Computed values

According to r2SCAN, Y4IrPd2 (space group R-3m) has a unit cell volume (hexagonal axes) of 495.8 Å³ and a number of atoms in the cell of 21.
According to PBE, rhombohedral Ta4C3 (space group R3m) has a unit-cell volume (hexagonal axes) of 258.5 Å³ and a number of atoms in the cell of 21.
According to PBEsol, hexagonal Pt3LiB (space group P6/mmm) has a unit cell volume (10 atoms) of 141.2 Å³.
According to HSE06, Cs2SnPbSe6 (space group P1) (remark: doubtful: it relaxed to a cell whose proportions differ from the given one's by over 8%) has a volume of the conventional unit cell (Z = 1) of 380.5 Å³ and a volume per atom of 38.05 Å³.